Calculated properties

1. In2Al2As3Sb (space group R3m): DFT (r2SCAN) unit cell volume (hexagonal axes, 24 atoms) 650.8 Å³
2. Hf3Ga2 (space group P4/mbm): PET-OMat-S (machine-learned potential) unit cell volume (Z = 2) 193.9 Å³
3. Au3Bi (space group Fm-3m): PBEsol+SOC unit cell volume (16 atoms) 318.5 Å³
4. CaCu4P2 (space group R-3m): HSE12 unit cell volume (hexagonal axes, Z = 3) 316.8 Å³, volume per atom 15.08 Å³
5. Mg3Pt3Au2Be (space group P-62m): DFT (r2SCAN) unit cell volume 137.8 Å³, number of atoms in the cell 9
6. SrAgZn (space group Pnma): DFT (r2SCAN) unit cell volume 293.9 Å³, number of atoms in the cell 12
7. SnSiGe2 (space group Pmm2): PET-OMat-S (machine-learned potential) unit cell volume 83.00 Å³, number of formula units Z 1, volume per atom 20.75 Å³
8. Os2B3 (space group P6_3/mmc): DFT (LDA) unit cell volume 93.05 Å³, number of formula units Z 2